Simulation summary

Formula  Space group  System  Theory  Remark  Result
K2NaVOF5  I4mm  -  r2SCAN+U shifted to the HSE06 gap  -  refractive index extrapolated to infinite wavelength 1.52; ion-clamped dielectric constant 2.32; real part of the complex refractive index at 589 nm 1.54; birefringence in the long-wavelength limit 0.162; Δn at 589 nm 0.176; Abbe number 55
pyrochlore iridate Y2Ir2O7  -  (111) face  r2SCAN  -  E_surf 1.4 J/m2
WFe2Ni  P4/mmm  -0.8% biaxial strain in the (001) plane  r2SCAN  -  average of the two in-plane principal stresses (tension taken as positive) -2.837 GPa
Sc2PdCuAl4  Amm2  -  r2SCAN+SOC  -  mean atomic volume 17 Å^3/atom
NbMoSSe3  P3m1  -  r2SCAN+D3(BJ)  without LO-TO splitting  ω_max(Γ) 421 cm⁻¹
cubic germanium(100)/orthorhombic ruthenium diarsenide (101) heterostructure  -  -  r2SCAN+rVV10 with HSE06 band edges  -  valence band step from RuAs2 to Ge 0.50 eV; conduction band step from RuAs2 to Ge 0.17 eV
Y4Ru2Ag  R-3m  -  r2SCAN  -  hyperbolic window width 0.00 eV; average interband ε₂ between 800 and 2500 nm 37
ordered AlTa0.5Nb0.5S4  Immm  -  HSE06  -  heat of formation -0.9 eV/atom
Cu2HgGeSe2S2  Fmm2  at 300 K  r2SCAN  -  50% thermal conductivity accumulation frequency 25 cm⁻¹; 90% thermal conductivity accumulation frequency 87 cm⁻¹
Rb(H2Se)(SeH)  Cmc2_1  -  r2SCAN+rVV10 shifted to the HSE06 gap  -  energy at which direct absorption first reaches 1 per micrometre 4.20 eV; calculated excess of the optical onset over the energy gap 0.16 eV; energy at which direct absorption first reaches 10 per micrometre 4.72 eV; optical absorption coefficient for vertical transitions at a wavelength of 589 nm 0.00 per μm; η_max of an ideal 0.5 μm thick solar cell (direct transitions only) 0.0 %
ordered Cd0.5Zn0.5Te  R3m  (01-18) face, terminated by Te over CdZnTe and, on the other side, terminated by CdZnTe over Te  r2SCAN+rVV10  -  mean E_surf 0.38 J/m2; mean surface stress (fxx + fyy)/2 (tension positive) 0.3 N/m
Ti4AsPN2  P-6m2  -  r2SCAN  -  average Bader volume of Ti 8.9 Å³; average Bader volume of As 20.8 Å³; average Bader volume of P 19.4 Å³; average Bader volume of N 12.1 Å³
Ba3As14  P2_1/c  V_{Ba}, site 4e at 0.18 0.16 0.37  r2SCAN+rVV10 with HSE06 band edges  further charges may be stable  PL FWHM (300 K, electron capture, initial charge +2) 0.28 eV
SrBiMn2O6  I4mm  -  r2SCAN+U  -  O 2p orbital occupancy per atom 5.1; occupied O 2p band center relative to the Fermi level -3.48 eV
In2SnSe  I-42d  -  r2SCAN+rVV10  -  square root of the per-axis mean-square displacement (MSD) of In at 298 K 0.141 Å; square root of the per-axis mean-square displacement (MSD) of Sn at 298 K 0.136 Å; square root of the per-axis mean-square displacement (MSD) of Se at 298 K 0.123 Å
LaInS2  R-3m  +1.5% biaxial strain in the (0001) plane  TASK  -  calculated minimum direct energy gap 3.261 eV
GdCu2Si2  I4/mmm  (101) face, terminated by Cu over Si  r2SCAN  -  electron work function 4.8 eV
Ba3In2NpO9  P-3m1  -  r2SCAN  -  hole eff. mass (ab plane) 4.5 mₑ; hole effective mass along [001] 30 mₑ
MgZrF6  Fm-3m  -  HSE06  -  mean atomic volume 16 Å^3/atom
Fm-3m PaN(100) on I41/a SrWO4(001)  -  -  r2SCAN+rVV10  this method failed a lab check: work of separation  W_sep 1.34 J/m2
barylite-2O BaBe2Si2O7  -  -  r2SCAN  -  effective mass of electrons 0.46 mₑ
BaNb8O14  Pbam  (010) face, terminated by O over half a layer of O and 2 Nb, from the bulk band edges  r2SCAN  -  surface ionization potential (IP) 6.1 eV
Cs2NaAl3F12  R-3m  (01-12) face, terminated by Cs over 2 F, from the bulk band edges  HSE06  -  surface electron affinity (EA) -0.3 eV
TaRu3C  Pm-3m  -  r2SCAN+rVV10  -  calculated density 12.72 g/cm³; E_hull (compound itself excluded from the hull) 215 meV atom⁻¹; cohesive energy of the solid 7.31 eV/atom; N(EF) 0.64 per eV per atom